Computed values

compound; space group; theory; result
defect chalcopyrite HgAl2Se4; -; DFT (r2SCAN); "electron Frohlich coupling 0.812; electron polaron binding 17 meV; electron polaron mass 0.23 m_e; mean longitudinal polar phonon 21 meV"
Ti9Ni2Ru18B8; P4/mbm; DFT (r2SCAN); "states at the Fermi level per eV per atom of its element (Ti 3d) 0.29; states at the Fermi level per eV per atom of its element (Ni 3d) 1.10; states at the Fermi level per eV per atom of its element (Ru 4d) 0.45; states at the Fermi level per eV per atom of its element (B 2p) 0.11"
K2PrSmS4; P2/m; r2SCAN+rVV10; "electron mass (at 6° from a) 0.53 m_e; electron mass (along b) 0.54 m_e; electron mass (at 6° from the normal to the ab plane) 0.77 m_e"
Al2BiAs; I-42d; hybrid DFT (HSE06); calculated band gap 1.40 eV